Computed values

[HSE06 + spin-orbit coupling] ScCu2YTe4 (space group No. 10), electrons as charge carriers: maximum S²σ/τ at room temperature for abs(S) ≥ 100 μV/K = 2.5 ×10¹⁰ W/(m K² s)
[HSE06 + spin-orbit coupling] LaCuMgSe3 (space group P21/m), electrons: maximum S²σ/τ at 600 K for abs(S) ≥ 100 μV/K = 9.1 ×10¹⁰ W/(m K² s), maximum S²σ/τ at 900 K for abs(S) ≥ 100 μV/K = 17 ×10¹⁰ W/(m K² s)
[r2SCAN + spin-orbit coupling] Ga2La4O9 (space group No. 14), hole-type charge carriers (remark: The holes are so heavy that they may hop rather than move in bands, which the calculation assumes): maximum PF/τ at room temperature = 3.2 ×10¹⁰ W/(m K² s), maximum PF/τ at 600 K = 3.9 ×10¹⁰ W/(m K² s), maximum PF/τ at 900 K = 3.7 ×10¹⁰ W/(m K² s)
[r2SCAN + spin-orbit coupling] α-ZnP2O6 (space group C2/c), electrons: maximum PF/τ at room temperature = 2.9 ×10¹⁰ W/(m K² s), maximum PF/τ at 600 K = 7.9 ×10¹⁰ W/(m K² s), maximum PF/τ at 900 K = 14 ×10¹⁰ W/(m K² s)
[r2SCAN + spin-orbit coupling] Mg2Cd2TeSe3 (space group C2), holes: maximum PF/τ at room temperature = 8.4 ×10¹⁰ W/(m K² s), maximum PF/τ at 600 K = 25 ×10¹⁰ W/(m K² s), maximum PF/τ at 900 K = 38 ×10¹⁰ W/(m K² s)
[HSE06 + spin-orbit coupling] beta-lithium stannate, electrons as charge carriers: maximum PF/τ at room temperature = 2.8 ×10¹⁰ W/(m K² s), maximum PF/τ at 600 K = 7.7 ×10¹⁰ W/(m K² s), maximum PF/τ at 900 K = 14 ×10¹⁰ W/(m K² s)
[HSE06 + spin-orbit coupling] HfZrTiNi2Pd2As4 (space group Pm), holes: maximum PF/τ at room temperature = 3.2 ×10¹⁰ W/(m K² s), maximum PF/τ at 600 K = 6.0 ×10¹⁰ W/(m K² s), maximum PF/τ at 900 K = 5.8 ×10¹⁰ W/(m K² s)
[HSE06 + spin-orbit coupling] barium selenite (space group No. 11), electrons as charge carriers: maximum PF/τ at room temperature = 9.7 ×10¹⁰ W/(m K² s), maximum PF/τ at 600 K = 23 ×10¹⁰ W/(m K² s), maximum PF/τ at 900 K = 33 ×10¹⁰ W/(m K² s)
[HSE06 + spin-orbit coupling] Ba2TeF2 (space group I4/mmm), electrons: maximum PF/τ at room temperature = 3.7 ×10¹⁰ W/(m K² s), maximum PF/τ at 600 K = 14 ×10¹⁰ W/(m K² s), maximum PF/τ at 900 K = 29 ×10¹⁰ W/(m K² s)
[r2SCAN + spin-orbit coupling] ZnC2S2O6F6 (space group R-3), electrons: maximum PF/τ at room temperature = 5.1 ×10¹⁰ W/(m K² s), maximum PF/τ at 600 K = 8.0 ×10¹⁰ W/(m K² s), maximum PF/τ at 900 K = 8.1 ×10¹⁰ W/(m K² s)
[HSE06 + spin-orbit coupling] Zn3BeS4 (space group I-42m), electrons: maximum PF/τ at room temperature = 6.5 ×10¹⁰ W/(m K² s), maximum PF/τ at 600 K = 23 ×10¹⁰ W/(m K² s), maximum PF/τ at 900 K = 45 ×10¹⁰ W/(m K² s)
[HSE06 + spin-orbit coupling] Au2K2P2Se6 (space group No. 12), hole-type charge carriers: maximum PF/τ at room temperature = 11 ×10¹⁰ W/(m K² s), maximum PF/τ at 600 K = 21 ×10¹⁰ W/(m K² s), maximum PF/τ at 900 K = 30 ×10¹⁰ W/(m K² s)
[HSE06 + spin-orbit coupling] potassium yttrium pyrophosphate (space group No. 63), electrons as charge carriers: maximum PF/τ at room temperature = 3.0 ×10¹⁰ W/(m K² s), maximum PF/τ at 900 K = 15 ×10¹⁰ W/(m K² s)
[HSE06] TbAs (space group Fm-3m), holes: maximum PF/τ at room temperature = 1.7 ×10¹⁰ W/(m K² s), maximum PF/τ at 600 K = 5.4 ×10¹⁰ W/(m K² s), maximum PF/τ at 900 K = 10 ×10¹⁰ W/(m K² s)
[r2SCAN + spin-orbit coupling] strontium bromide (space group No. 62), electrons as charge carriers: maximum PF/τ at room temperature = 11 ×10¹⁰ W/(m K² s), maximum PF/τ at 900 K = 36 ×10¹⁰ W/(m K² s)
[HSE06 + spin-orbit coupling] ZnSnAs2 (space group R3m), holes: maximum PF/τ at room temperature = 5.4 ×10¹⁰ W/(m K² s), maximum PF/τ at 600 K = 16 ×10¹⁰ W/(m K² s), maximum PF/τ at 900 K = 30 ×10¹⁰ W/(m K² s)
[HSE06 + spin-orbit coupling] SnCu4P10 (space group No. 160), electrons as charge carriers: maximum S²σ/τ at room temperature for abs(S) ≥ 100 μV/K = 7.5 ×10¹⁰ W/(m K² s), maximum S²σ/τ at 600 K for abs(S) ≥ 100 μV/K = 35 ×10¹⁰ W/(m K² s)
[r2SCAN + spin-orbit coupling] ZnSO4·H2O (space group C2/c), electrons: maximum PF/τ at room temperature = 2.9 ×10¹⁰ W/(m K² s), maximum PF/τ at 600 K = 8.2 ×10¹⁰ W/(m K² s), maximum PF/τ at 900 K = 15 ×10¹⁰ W/(m K² s)
[r2SCAN + spin-orbit coupling] OsPS (space group P21/c), holes (remark: The undoped crystal's own electrons and holes change the coefficient by 10 μV/K or more up to 10¹⁹ per cm³ at 900 K, and the second set's often at heavier doping and lower temperature too. Those values hang on the gap, and on giving electrons and holes the same relaxation time. r2SCAN usually makes a gap too narrow. HSE06 gives these bands a gap of 1.56 eV): maximum PF/τ at room temperature = 34 ×10¹⁰ W/(m K² s), maximum PF/τ at 600 K = 56 ×10¹⁰ W/(m K² s), maximum PF/τ at 900 K = 64 ×10¹⁰ W/(m K² s)
[r2SCAN + spin-orbit coupling] PbO (space group Pnma), holes: maximum S²σ/τ at room temperature for abs(S) ≥ 100 μV/K = 6.3 ×10¹⁰ W/(m K² s)
[r2SCAN + spin-orbit coupling] CsC2N5 (space group C2/c), holes (remark: The holes are so heavy that they may hop rather than move in bands, which the calculation assumes): maximum PF/τ at room temperature = 8.1 ×10¹⁰ W/(m K² s), maximum PF/τ at 600 K = 9.2 ×10¹⁰ W/(m K² s), maximum PF/τ at 900 K = 9.2 ×10¹⁰ W/(m K² s)
[HSE06 + spin-orbit coupling] two-layer pseudowollastonite (calcium metasilicate), electrons as charge carriers: maximum PF/τ at room temperature = 2.9 ×10¹⁰ W/(m K² s), maximum PF/τ at 600 K = 7.9 ×10¹⁰ W/(m K² s), maximum PF/τ at 900 K = 14 ×10¹⁰ W/(m K² s)
[r2SCAN + spin-orbit coupling] Al4CaBaO8 (space group No. 162), electrons as charge carriers: maximum PF/τ at room temperature = 2.7 ×10¹⁰ W/(m K² s), maximum PF/τ at 600 K = 7.2 ×10¹⁰ W/(m K² s), maximum PF/τ at 900 K = 13 ×10¹⁰ W/(m K² s)
[r2SCAN + spin-orbit coupling] Ag5PS4Cl2 (space group No. 38), hole-type charge carriers: maximum PF/τ at room temperature = 15 ×10¹⁰ W/(m K² s), maximum PF/τ at 600 K = 30 ×10¹⁰ W/(m K² s), maximum PF/τ at 900 K = 40 ×10¹⁰ W/(m K² s)